r²SCAN gives CaLaSn₆ [P4/mmm, no. 123] a colour CIELAB (L*) of 90, a colour CIELAB (a*) of 0.00, a colour CIELAB (b*) of 5 and a colour CIELAB (C*) of 5. r²SCAN predicts that Sr2Pt2Sn [Immm] has a colour CIELAB (L*) of 74, a colour CIELAB (a*) of 4, a colour CIELAB (b*) of 2 and a colour CIELAB (C*) of 5. r²SCAN gives YbPt₂Si [Pnma, no. 62] a colour CIELAB (L*) of 76, a colour CIELAB (a*) of -1, a colour CIELAB (b*) of 3 and a colour CIELAB (C*) of 3. r²SCAN predicts that Y₃CuAu₂ [P3̄m1, no. 164] has a colour CIELAB (L*) of 67, a colour CIELAB (a*) of 14, a colour CIELAB (b*) of 7 and a colour CIELAB (C*) of 15. r²SCAN predicts that Mg₃Rh₃Ga₂ [Immm, no. 71] has a colour CIELAB (L*) of 78, a colour CIELAB (a*) of 0.00, a colour CIELAB (b*) of 6 and a colour CIELAB (C*) of 6. r²SCAN predicts that La₂ZnSn [Fm3̄m, no. 225] has a colour CIELAB (L*) of 79, a colour CIELAB (a*) of -3, a colour CIELAB (b*) of -3 and a colour CIELAB (C*) of 4. r²SCAN predicts that Au₄InP₁₀ [R3m, no. 160] has a colour CIELAB (L*) of 70, a colour CIELAB (a*) of 0.00, a colour CIELAB (b*) of -3 and a colour CIELAB (C*) of 3. r²SCAN gives PtAuGa₄ [P4/mmm, no. 123] a colour CIELAB (L*) of 81, a colour CIELAB (a*) of 9, a colour CIELAB (b*) of 10 and a colour CIELAB (C*) of 14. r²SCAN predicts that LaPd₈ [I4/mmm, no. 139] has a colour CIELAB (L*) of 79, a colour CIELAB (a*) of 0.00, a colour CIELAB (b*) of 10 and a colour CIELAB (C*) of 10. r²SCAN gives SrRhIr₂Ga₄ [R3̄m, no. 166] a colour CIELAB (L*) of 78, a colour CIELAB (a*) of -3, a colour CIELAB (b*) of 9 and a colour CIELAB (C*) of 9. r²SCAN predicts that BaAuAl [P4/nmm] has a colour CIELAB (L*) of 80, a colour CIELAB (a*) of -1, a colour CIELAB (b*) of -2 and a colour CIELAB (C*) of 2. r²SCAN gives TaRu2P [Cmcm] a colour CIELAB (L*) of 80, a colour CIELAB (a*) of 2, a colour CIELAB (b*) of 1 and a colour CIELAB (C*) of 2. r²SCAN gives Zr₇Ta [Fm3̄m, no. 225] a colour CIELAB (L*) of 79, a colour CIELAB (a*) of 3, a colour CIELAB (b*) of 3 and a colour CIELAB (C*) of 4. r²SCAN gives La3Rh9Sn3Si2 [P-62m] a colour CIELAB (L*) of 76, a colour CIELAB (a*) of -1, a colour CIELAB (b*) of 4 and a colour CIELAB (C*) of 4. r²SCAN predicts that Sc6SiAs2Se3 [C2/m] has a colour CIELAB (L*) of 66, a colour CIELAB (a*) of 1, a colour CIELAB (b*) of 2 and a colour CIELAB (C*) of 2. r²SCAN gives Ba2LaAu [P4mm] a colour CIELAB (L*) of 79, a colour CIELAB (a*) of -4, a colour CIELAB (b*) of 8 and a colour CIELAB (C*) of 9. r²SCAN gives LaPdGe₃ [P2/m, no. 10] a colour CIELAB (L*) of 77, a colour CIELAB (a*) of 0.00, a colour CIELAB (b*) of 2 and a colour CIELAB (C*) of 2. r²SCAN gives Sc₄RhIr₂ [R3̄m, no. 166] a colour CIELAB (L*) of 78, a colour CIELAB (a*) of 2, a colour CIELAB (b*) of 14 and a colour CIELAB (C*) of 15. r²SCAN gives VMoNiIr [Pmmm] a colour CIELAB (L*) of 85, a colour CIELAB (a*) of -1, a colour CIELAB (b*) of 2 and a colour CIELAB (C*) of 2. r²SCAN gives TiRhPdGa [I-4m2] a colour CIELAB (L*) of 77, a colour CIELAB (a*) of 1, a colour CIELAB (b*) of -1 and a colour CIELAB (C*) of 1. r²SCAN predicts that SrPd₂CuGa₄ [R3̄m, no. 166] has a colour CIELAB (L*) of 83, a colour CIELAB (a*) of -2, a colour CIELAB (b*) of 16 and a colour CIELAB (C*) of 16. r2SCAN+rVV10 predicts that Y₂Sb [I4/mmm, no. 139] has a colour CIELAB (L*) of 65, a colour CIELAB (a*) of 2, a colour CIELAB (b*) of -6 and a colour CIELAB (C*) of 7. r2SCAN+rVV10 gives Ge₃AsTe₄ [Imm2, no. 44] a colour CIELAB (L*) of 91, a colour CIELAB (a*) of 0.00, a colour CIELAB (b*) of 0.00 and a colour CIELAB (C*) of 0.00. r²SCAN predicts that HfAu₄Al₃ [R3̄m, no. 166] has a colour CIELAB (L*) of 83, a colour CIELAB (a*) of -1, a colour CIELAB (b*) of 2 and a colour CIELAB (C*) of 2. r²SCAN gives SrAg₃Al₂ [Cmcm, no. 63] a colour CIELAB (L*) of 82, a colour CIELAB (a*) of 1, a colour CIELAB (b*) of 5 and a colour CIELAB (C*) of 5. r²SCAN gives Mg₄Co₇As₆ [Im3̄m, no. 229] a colour CIELAB (L*) of 77, a colour CIELAB (a*) of 1, a colour CIELAB (b*) of 2 and a colour CIELAB (C*) of 2. r²SCAN gives BaAl3Ge2 [C2/m] a colour CIELAB (L*) of 78, a colour CIELAB (a*) of 0.00, a colour CIELAB (b*) of -3 and a colour CIELAB (C*) of 3. r²SCAN predicts that Ta3AlB4 [Pmmm] has a colour CIELAB (L*) of 77, a colour CIELAB (a*) of 2, a colour CIELAB (b*) of -2 and a colour CIELAB (C*) of 3. r²SCAN gives Sr2Cu3Si [Pmm2] a colour CIELAB (L*) of 80, a colour CIELAB (a*) of -2, a colour CIELAB (b*) of 5 and a colour CIELAB (C*) of 6. r²SCAN gives Ca3CuAl3Sn2 [P-62m] a colour CIELAB (L*) of 81, a colour CIELAB (a*) of -1, a colour CIELAB (b*) of 3 and a colour CIELAB (C*) of 3. r²SCAN predicts that Sr₂Pd₄GaGe₃ [P4̄m2, no. 115] has a colour CIELAB (L*) of 86, a colour CIELAB (a*) of -3, a colour CIELAB (b*) of 15 and a colour CIELAB (C*) of 16. r2SCAN+rVV10 predicts that Ca₂SnSb₄ [P4̄m2, no. 115] has a colour CIELAB (L*) of 68, a colour CIELAB (a*) of 6, a colour CIELAB (b*) of -8 and a colour CIELAB (C*) of 11.